First-principles data

Within r²SCAN and HSE06, La6FeSn2S14 (P3) is found to have a maximum squared thickness-shear coupling factor of 17.6 %, a maximum clamped-film piezoelectric constant e31,f of 1.50 C/m2 and a (e31,f²/ε)_max of 9.6 GPa.
Within r²SCAN with HSE06's shift, a-SiSbSe (atomic ratio Si:Sb:Se = 14:15:71) (remark: a learned potential made the glass) is found to have an index of refraction (n) for 1550 nm light of 2.596.
Within DFT-r2SCAN, RaSiO₃ (P2₁2₁2₁) is found to have an energy above the convex hull of 0.0 meV/atom, an E_coh per atom of 6.10 eV/atom, a density of 5.88 g/cm^3 and a formation energy per atom including spin-orbit coupling of -3.169 eV/atom.
Li5MnN4 (Pmmn) was studied in r²SCAN shifted to the HSE06 gap, where its n(0) equals 2.52, its optical dielectric constant equals 6.34, its optical constant n at 589 nm equals 3.01, its long-wavelength Δn equals 0.154, its optical anisotropy Δn (589 nm) equals 0.067 and its direct absorption edge (α = 1 μm⁻¹) equals 2.15 eV.
Within DFT-r2SCAN, PbCd₂ZnSe₄ (Pm) is found to have a hole effective mass (harmonic mean over directions) of 0.821 m0.
Within DFT-r2SCAN, BaCaRh₂In₄ (Amm2) is found to have a plasma energy ħω_p of 3.95 eV, an rms electron group velocity at EF of 5.60 ×10⁵ m/s, a resistivity–mean free path product (ρλ) of 18.6 ×10⁻¹⁶ Ω m², an ωp,min of 2.90 eV, a Drude plasma energy (maximum over directions) of 4.63 eV and a figure of merit ρλ along the optimal transport axis of 13.2 ×10⁻¹⁶ Ω m².
Within DFT-r2SCAN, BaHf(AsO₄)₂ (P3̄) is found to have an occupation n_5p per Ba atom of 6.0, a Ba 5p-band center vs. VBM (occupied states) of -10.35 eV, an occupation n_5d per Hf atom of 1.7, a Hf 5d-band center vs. VBM (occupied states) of -3.61 eV, an occupation n_4s per As atom of 0.5 and an As 4s-band center vs. VBM (occupied states) of -8.17 eV.
Within DFT-r2SCAN, CoPt3 (P-6m2) is found to have an imaginary dielectric function ε2 (interband only) at 3 eV of 14 and an imaginary dielectric function ε2 (interband only) at 5 eV of 5.6.